Calculated properties

Q: What does r²SCAN give for RuRbCs$_{2}$O$_{4}$ (space group C2)?
A: The formation energy is -1.41 eV per atom.

Task: estimate the r²SCAN result for Sn$_{4}$AlPt$_{2}$ (space group R$\bar{3}$m).
Answer: permittivity at 633 nm (ε1) 0.87 and permittivity at 633 nm (ε2) 31

Q: What does r²SCAN give for Ti4TaCo5 (space group P4/mmm)?
A: The net magnetic moment is 0.55 μB per atom.

Task: estimate the r²SCAN result for stannite-type SnMgCu$_{2}$S$_{4}$(102) surface (outermost layer SnMgCu2S4, subsurface SnMgCu2S4).
Answer: outer atoms move out from slab middle (Mg) -0.41 Å, outer atoms move out from slab middle (Cu) -0.53 Å and outer atoms move out from slab middle (Sn) -0.71 Å

Q: What does r²SCAN give for Bi$_{6}$Ba$_{6}$O$_{17}$ (space group Immm)?
A: The mean Bader charge (Ba) is 1.60 e, the mean Bader charge (Bi) is 2.08 e and the mean Bader charge (O) is -1.30 e.

Q: What does HSE give for KInC2O6 (space group R-3)?
A: The volume is 13.4 Å³ per atom.

Task: estimate the r²SCAN result for Mo$_{2}$C (space group R$\bar{3}$m).
Answer: permittivity at 633 nm (ε1) -0.28 and permittivity at 633 nm (ε2) 17

Task: estimate the r²SCAN result for HgZnAs2 (space group P42/m).
Answer: bulk modulus 47 GPa

Task: estimate the r2SCAN+rVV10 result for SrSbS$_{2}$I (space group P2$_{1}$/m).
Answer: mean Bader basin volume (Sr) 20.1 Å³, mean Bader basin volume (Sb) 27.5 Å³, mean Bader basin volume (S) 30.3 Å³ and mean Bader basin volume (I) 55.2 Å³

Q: What does r²SCAN give for CoMnTiGe (space group F$\bar{4}$3m)?
A: The largest longitudinal e is 0.80 C/m², the largest longitudinal d is 2.9 pC/N, the largest shear d is 5.1 pC/N, the size of hydrostatic d is 0.0 pC/N, the largest longitudinal g is 5.9 mV m/N and the largest thickness coupling k2 is 0.3 %.

Task: estimate the r2SCAN+rVV10 result for a-In–Ge–Se (18 at.% In, 28 at.% Ge and 54 at.% Se) (remark: a learned potential made the glass).
Answer: density 5.133 g/cm³, Young's modulus 31.988 GPa, mean coordination 3.224, mean bond length 2.586 Å and formation energy -0.314 eV/atom

Q: What does PET-MAD-S 1.6 (machine-learned potential) give for KLiHgF6 (space group P312)?
A: The lowest optical phonon at the zone centre (negative if imaginary) is 88.52 cm⁻¹.

Task: estimate the r²SCAN result for SnInZn$_{2}$Pd$_{4}$ (space group P4/mmm).
Answer: absorption of a small sphere in water (400 to 700 nm) 34 μm²/μm³ and absorption of a small sphere in water (700 to 1350 nm) 1.5 μm²/μm³

Q: What does r²SCAN give for one arsenic and one vanadium atom with their lattice sites swapped in VO$_{5}$As (space group Pnma) (charge: 0)?
A: The energy to exchange two nearby atoms is 1.36 eV.

Task: estimate the r²SCAN result for Ba3ZnTa2O9 (space group P-3m1) (at 600 K).
Answer: median free path (heat carriers) 4.1 nm, median speed (heat carriers) 2.5 km/s and median lifetime (heat carriers) 2.3 ps

Q: What does r²SCAN give for Fe$_{4}$Zr$_{3}$HfGe$_{2}$Si$_{2}$ (space group Pmm2)?
A: The calculated band gap is 0.00 eV.